First-principles data

[DFT-PBEsol] antifluorite magnesium stannide (Mg2Sn): lowest zone-centre optic mode frequency (negative when imaginary) = 190.6 1/cm, directionally averaged linear coefficient of thermal expansion (CTE) at 300 K = 16.11 ppm/°C, mode-averaged Grüneisen parameter at T = 300 K = 1.383, isobaric heat capacity C_p at T = 300 K = 72.36 J/(mol K), standard entropy at 298.15 K = 103.11 J/(mol K) [observed: linear thermal expansion coefficient 15 10⁻⁶/K (293 K), Grüneisen parameter 1.27 (high-temperature value, thermal expansion), heat capacity 72.5 J/(mol K) (300 K), standard entropy 101.5 J/(mol K) (298 K)]
[PBEsol, harmonic] KNa3Cl4 (Pm-3m, No. 221): upper bound over lower bound of the lowest phononic bandgap from DFT-PBEsol (taken as 1 without a gap) = 1, ZPE (PBEsol) = 23.4 meV atom⁻¹, PBEsol vibrational entropy S_vib at 298 K = 318.4 J/(mol K), constant-volume heat capacity at 298 K (PBEsol, harmonic approximation) = 192.8 J/(mol K)
[PET-OMAD-S (machine-learned potential)] SrCaF4 (P4/mmm, No. 123): directionally averaged linear coefficient of thermal expansion (CTE) at 300 K = 19.21 ppm/°C, mode-averaged Grüneisen parameter at T = 300 K = 1.755, isobaric heat capacity C_p at T = 300 K = 138.30 J/(mol K), standard entropy at 298.15 K = 153.36 J/(mol K)
[r2SCAN, harmonic, at constant volume] AuCu3-type ScIn3 (Pm-3m, No. 221): harmonic phonon specific heat C_ph at 298 K using the r2SCAN functional = 97.2 J/(mol K)
[PBEsol, quasi-harmonic to first order, at constant pressure, with the electrons' part, if any] Er2AlGe2 (P4/mbm, No. 127): molar heat capacity C_p at 300 K using the PBEsol functional = 123.0 J/(mol K)
[a learned potential, harmonic, on a structure that the potential relaxed and DFT didn't] Cs6Cu7Cd8Bi31 (R3, No. 146), element: Cs: upper-to-lower edge frequency ratio of the lowest phonon band gap (machine-learning potential, 1 if no gap) = 1.06, zero-point energy from a machine-learned potential = 14.1 meV atom⁻¹, S_vib (298 K, MLIP) = 2933 J/(mol K), MLIP-predicted mean cesium phonon frequency = 39 1/cm, √⟨u²⟩ per Cartesian direction for Cs at T = 298 K (machine-learned force field) = 0.241 Å
[PBEsol with the coupling to phonons] Ti2AlN (P63/mmc): Sommerfeld coefficient = 5.78 mJ/(mol K²) [observed: Sommerfeld coefficient 5.92 mJ/(mol K²) (MAX phase, low-temperature heat capacity)]
[PBEsol, quasi-harmonic to first order, at constant pressure] KTh2Te6 (Amm2, No. 38): molar heat capacity C_p at 300 K using the PBEsol functional = 225.0 J/(mol K)
[PET-OMAD-S (machine-learned potential)] 2H-gallium antimonide (GaSb): standard entropy at 298.15 K = 79.10 J/(mol K) [observed: GaSb (F-43m): standard entropy 76.1 J/(mol K) (298 K)]
[PBEsol, quasi-harmonic to first order, at constant pressure, with the electrons' part, if any] hafnium tin carbide MAX phase (Hf2SnC) (P63/mmc, No. 194): molar heat capacity C_p at 300 K using the PBEsol functional = 87.6 J/(mol K)
[PET-OMAD, anharmonic (SCPH), at 300 K (on a structure that the potential relaxed and DFT didn't)] LiGe2SbTe4 (Cmmm, No. 65), temperature: 300: volume at 300 K from SCPH with a machine-learned potential = 26.95 A^3/atom, lattice vibrational entropy at T = 300 K (SCPH, ML force field) = 357.6 J/(mol K)
[PET-OMAD-S (machine-learned potential)] Ga4AsN3 (P-43m, No. 215): directionally averaged linear coefficient of thermal expansion (CTE) at 300 K = 4.090 ppm/°C, mode-averaged Grüneisen parameter at T = 300 K = 0.675, isobaric heat capacity C_p at T = 300 K = 161.68 J/(mol K), standard entropy at 298.15 K = 173.84 J/(mol K)
[r2SCAN+rVV10, harmonic, at constant volume] BaCa2As2 (P-3m1, No. 164): harmonic phonon specific heat C_ph at 298 K using the r2SCAN functional = 119.5 J/(mol K)
[r2SCAN, harmonic] Sm3SbO7 (Amm2, No. 38): ratio of the frequencies just above and just below the lowest phonon gap in r2SCAN (1 for a gapless spectrum) = 1.03, zero-point energy E_ZP from r2SCAN phonons = 60.6 meV atom⁻¹, r2SCAN vibrational entropy at 298 K = 244 J/(mol K)
[PET-MAD, anharmonic (SCPH), on a structure that the potential relaxed and DFT didn't] K2HgCdSb2 (P-4m2), temperature: 600: SCPH phonon free energy at 600 K using a machine learning interatomic potential = -261.1 meV atom⁻¹, lattice vibrational entropy at T = 600 K (SCPH, ML force field) = 401.4 J/(mol K), lowest temperature of dynamical stability from SCPH with an MLIP = 0.0 K, degree of anharmonicity σ at 600 K from SCPH with a machine-learning interatomic potential, neglecting zero-point vibrations = 0.51
[DFT-PBEsol] AlGaSb2 (P-4m2, No. 115): directionally averaged linear coefficient of thermal expansion (CTE) at 300 K = 5.202 ppm/°C, mode-averaged Grüneisen parameter at T = 300 K = 0.620, isobaric heat capacity C_p at T = 300 K = 93.40 J/(mol K), standard entropy at 298.15 K = 144.00 J/(mol K)